Calculated properties

Mg3NiIn3Ge2 (P-62m) was studied in r²SCAN, where its width of hyperbolic range equals 0.10 eV and its mean interband ε2 from 800 to 2500 nm equals 31. Within r2SCAN+rVV10, RbLiPuS3 (No. 11) is found to have a hole mass (along b) of 0.39 m_e and a hole mass (at 2° from [101]) of 8.2 m_e. Within MACE-MPA-0 (machine-learned potential), C40 vanadium disilicide (-1% equibiaxial strain in (11-20)) is found to have an energy relative to the unstrained cell of 4.217 meV/atom and a mean in-plane stress, positive in tension of -5.489 GPa. Within r2SCAN+rVV10, FrFeSe2 (No. 15) is found to have a distance to the next valence band of its spin of 0.10 eV. Within r2SCAN+rVV10, Sr3Zn2As4 (No. 12) is found to have an interband onset of 1.00 eV, a sunlight absorbed by an opaque piece of 68 %, a daylight through a 10 nm film of 48 %, a width of hyperbolic range of 0.11 eV and a mean interband ε2 from 800 to 2500 nm of 1.1. Zn3Se2Te (No. 119) was studied in vdW-DF-C09, where its lowest optical phonon at the zone centre (negative if imaginary) equals 43.40 cm⁻¹. Within r²SCAN, LaIrSi3 (No. 107) is found to have a permittivity at 633 nm (ε1) of -1.5 and a permittivity at 633 nm (ε2) of 21. Within r²SCAN, Ca2Zn6Sn3 (No. 189) is found to have a field gradient Vzz (Ca) of -0.24 ×10²¹ V/m², a field gradient's asymmetry (Ca) of 0.00, a quadrupole coupling size (Ca) of 0.237 MHz, a highest NQR line (Ca) of 0.051 MHz, a field gradient Vzz (Sn) of -6.02 ×10²¹ V/m² and a field gradient's asymmetry (Sn) of 0.75. Within r2SCAN+rVV10, CaLa2N (No. 160) is found to have a magnetisation of 0.089 T and a spin polarisation at Fermi level of -6 %. Within r2SCAN+rVV10, BaAu4Bi4 (P42/nmc) is found to have a width of hyperbolic range of 0.00 eV and a mean interband ε2 from 800 to 2500 nm of 37. Within r²SCAN, In2AsP(001) with an YSi overlayer is found to have an interface energy of -0.33 J/m². Within PET-OMAD-S (machine-learned potential), Ti2PtPd3 (No. 25) is found to have a lowest optical phonon at the zone centre (negative if imaginary) of 69.42 cm⁻¹. Within MS2, Zr2MoAu (No. 225) (cell parameters taken from Ti2MoAu) is found to have a density of states within about 0.2 eV of the Fermi level of 0.675 states/eV per atom and a mean Fermi velocity of 4.638 10⁵ m/s. Cu2InGaSeTe3 (P1) (at 6 GPa) was studied in PET-OMat-S (machine-learned potential) (remark: without LO-TO splitting), where its highest zone-center phonon frequency equals 238 cm⁻¹. Within r²SCAN, Cu2Au3 (No. 139) (remark: metallic, and in good metals electrons carry most of the heat) is found to have a bulk over shear modulus of 5.79, a longitudinal sound speed of 3.48 km/s, a transverse sound speed of 1.31 km/s, a mean sound speed of 1.48 km/s, a Debye temperature of 178 K and a minimum lattice thermal conductivity of 0.55 W/(m K). AuSb2F12 (P-1) was studied in r2SCAN+rVV10, where its highest phonon frequency equals 717 cm-1, its highest longitudinal phonon frequency at gamma equals 717 cm-1, its mean phonon frequency equals 295 cm-1, its Debye temperature of the mean phonon frequency equals 566 K, its widest phonon gap equals 64 cm-1 and its zero point energy equals 54.9 meV/atom. C10H8ClMnN3O2 (No. 2) was studied in r2SCAN with spin–orbit coupling, where its magnetic anisotropy constant equals 0.010 MJ/m³ and its magnetic anisotropy energy equals 0.017 meV per magnetic atom. Au2AgAl (P4/mmm) was studied in r²SCAN, where its states at Fermi level with spin-orbit coupling equals 0.25 per eV per atom. A (110) slab of Ti5CrRh4 (No. 123) (t_film = 4.2 Å) was studied in HSE12 (remark: doubtful), where its density of states within about 0.2 eV of the Fermi level equals 0.676 states/eV per atom. AlCo2 (Fd-3m) was studied in MS1 (remark: doubtful: the run may have ended in a false, metastable or unconverged electronic or spin state), where its density of states within about 0.4 eV of the Fermi level equals 0.931 states/eV per atom, its spin polarisation near the Fermi level equals 2.00 % and its largest spin moment on one atom equals 0.913 μB. Within r2SCAN+rVV10 with HSE06 band edges, tetragonal ZrSiSe(001)/orthorhombic Y3TaO7(010) (remark: this method failed a lab check: a barrier's change between two metals on one substrate) is found to have an electron barrier of 2.36 eV and a hole barrier of 2.71 eV. A neutral niobium-on-palladium antisite defect (NbPd) in NbPt5Pd2 (No. 139) (32-atom simulation cell, with respect to the elemental phases) was studied in GGA-PBEsol, where its formation energy equals -2.1 eV. zinc telluride (ZnTe) (No. 216) (shear strain of +4.5% between the [001] and [110] directions) was studied in bond-order (force field), where its energy relative to the unstrained cell equals 4.528 meV/atom and its shear stress equals 1.164 GPa. YPdAuSi2 (I-4m2) was studied in r²SCAN, where its phonon energy below which half of the resistivity at 77 K lies equals 12 meV. Ba4AgCuO6 (No. 63) was studied in r2SCAN with spin–orbit coupling, where its valence spin splitting equals 0.00 meV, its valence spin splitting coefficient α equals 0.00 eV Å, its conduction spin splitting equals 0.00 meV and its conduction spin splitting coefficient α equals 0.00 eV Å. Within PET-OMat-S (machine-learned potential), Sr2AgAuO4 (C2/m) (+0.5% biaxial strain in the (100) plane) is found to have a lowest optical phonon at the zone centre (negative if imaginary) of 52.79 cm⁻¹. NaB3SeO7 (No. 14) was studied in r²SCAN, where its mean Bader charge (Na) equals 0.91 e, its mean Bader charge (B) equals 2.43 e, its mean Bader charge (Se) equals 2.06 e and its mean Bader charge (O) equals -1.47 e. Within r²SCAN, NbIn4 (No. 229) is found to have a density of 6.60 g/cm³, an energy above competing phases of 85 meV/atom, a cohesive energy of 3.22 eV/atom and a states at Fermi level of 0.36 per eV per atom. Ba4CaS5 (R-3m) was studied in r2SCAN+rVV10 and r2SCAN, where its electron Frohlich coupling equals 1.99, its electron polaron binding equals 69 meV, its electron polaron mass equals 0.68 m_e, its hole Frohlich coupling equals 2.80 and its hole polaron binding equals 98 meV. Within r²SCAN, TaRh6Pt2 (No. 12) is found to have a calculated band gap of 0.0 eV. Within HSE, Mn substituting for Ru in Ti3Ru2Fe (P4/mmm) (25% Mn) (remark: doubtful: the average over energy may be far from the value at the Fermi level itself, and can even change the other way) is found to have a density of states within about 0.4 eV of the Fermi level of 0.178 states/eV per atom. A (10-10) slab of dimagnesium silicate (Mg2SiO4) (No. 164) (outermost layer half a plane of Mg, subsurface 2 O, from the bulk band edges) was studied in HSE, where its surface ionization energy equals 4.4 eV.